First-principles data

Q: What does MACE-MPA-0 (machine-learned potential) give for Mn2PbAl [#123] (remark: doubtful: it relaxed to a cell whose proportions differ from the given one's by over 8%)?
A: The unit cell volume is 70.23 Å³ and the number of formula units Z is 1.

Q: What does MACE-MPA-0 (machine-learned potential) give for Ni3AgSn3 [#8]?
A: The unit cell volume (14 atoms) is 248.2 Å³.

Q: What does PBE+D3 give for PbSnBr6 [#146]?
A: The cell volume V (hexagonal axes) is 832.9 Å³ and the number of formula units Z is 3.

Task: estimate the DFT (r2SCAN) result for GaMo4Te4Se4 [#216].
Answer: cell volume V (52 atoms) 1239 Å³

Task: estimate the PET-OMat-S+D3(BJ) (machine-learned potential) result for CdTeMoO6 [#113].
Answer: volume of the conventional unit cell (18 atoms) 255.9 Å³

Task: estimate the DFT (r2SCAN) result for Mo8Ni [#139].
Answer: conventional cell volume (Z = 2) 272.9 Å³ and volume per atom 15.16 Å³

Q: What does PET-OMAD-S (machine-learned potential) give for delta′-Ti2N [I41/amd]?
A: The unit cell volume is 147.9 Å³ and the number of formula units Z is 4.

Q: What does DFT (r2SCAN) give for Ti2V4Au3C3 [#15]?
A: The unit cell volume (Z = 4) is 616.3 Å³.

Q: What does DFT (r2SCAN) give for LiHfPtIn [F-43m]?
A: The cell volume V (Z = 4) is 269.9 Å³ and the volume per atom is 16.87 Å³.

Q: What does DFT (r2SCAN) give for MgCr2B6 [#71]?
A: The volume of the conventional unit cell (18 atoms) is 158.9 Å³.

Task: estimate the DFT (r2SCAN) result for Ta5Ru6Ga [Immm].
Answer: cell volume 367.7 Å³, number of formula units Z 2 and volume per atom 15.32 Å³

Q: What does rVV10 give for WO2 [R3m]?
A: The cell volume V (hexagonal axes, Z = 3) is 105.3 Å³.

Q: What does HSEsol give for Lu5Ge3 [#193]?
A: The unit cell volume (Z = 2) is 360.3 Å³.

Q: What does DFT (r2SCAN) give for Ag2SiSe3 [P21/c]?
A: The unit cell volume (Z = 4) is 584.6 Å³.

Q: What does DFT (LDA) give for CdInPS [#160]?
A: The unit cell volume (hexagonal axes) is 290.9 Å³ and the number of formula units Z is 3.

Q: What does rev-vdW-DF2 give for Pb3Si3C4Ge2 [#156]?
A: The cell volume (12 atoms) is 213.5 Å³.

Q: What does DFT (r2SCAN) give for Ti3NbCN3 [#123]?
A: The volume of the unit cell is 79.83 Å³ and the number of formula units Z is 1.

Q: What does DFT (PBE) give for LaCoO2S [Pmm2]?
A: The unit cell volume (5 atoms) is 75.85 Å³.

Task: estimate the PET-OMat-S (machine-learned potential) result for Pb5S4Se [#87].
Answer: unit-cell volume 553.6 Å³ and number of formula units Z 2

Task: estimate the r2SCAN+rVV10 result for Rb2NbBr4F2 [C2/m].
Answer: volume of the conventional unit cell 516.4 Å³ and number of formula units Z 2

Task: estimate the rev-vdW-DF2 result for TiAsSe4 [#10].
Answer: cell volume (6 atoms) 135.8 Å³

Q: What does GFN1-xTB (tight binding) give for In4NPAs2 [R3m]?
A: The unit cell volume (hexagonal axes) is 587.2 Å³ and the number of atoms in the cell is 24.

Q: What does r2SCAN+rVV10 give for CsThCl5 [#62]?
A: The unit cell volume (28 atoms) is 1002 Å³ and the volume per atom is 35.78 Å³.

Task: estimate the DFT (PBEsol) result for Hf2InC MAX phase.
Answer: unit cell volume (Z = 2) 137.6 Å³

Task: estimate the DFT (r2SCAN) result for Cd3Hg2Se2Te3 [Cm].
Answer: unit cell volume 656.8 Å³ and number of formula units Z 2

Task: estimate the DFT (PBEsol) result for Cr2O3 [#167].
Answer: unit cell volume (hexagonal axes) 279.5 Å³ and number of formula units Z 6

Task: estimate the PET-OMAD-S (machine-learned potential) result for ZrSi2 [#70].
Answer: cell volume (Z = 8) 389.7 Å³ and volume per atom 16.24 Å³

Q: What does DFT (PBEsol) give for NbTi2O6 [#162] (remark: doubtful)?
A: The conventional cell volume is 94.94 Å³ and the number of formula units Z is 1.

Task: estimate the r2SCANh result for Na2MnIn [#216].
Answer: unit-cell volume 374.2 Å³ and number of atoms in the cell 16

Q: What does optB88-vdW give for K2ScO6Cl [#225]?
A: The cell volume V (40 atoms) is 456.5 Å³ and the volume per atom is 11.41 Å³.

Q: What does PET-OMat-S (machine-learned potential) give for Cu2CdSnTe3S [#8]?
A: The unit cell volume is 455.4 Å³, the number of formula units Z is 2 and the volume per atom is 28.46 Å³.

Q: What does DFT (r2SCAN) give for LaTmMn2C2 [P-4m2]?
A: The unit cell volume (6 atoms) is 104.4 Å³.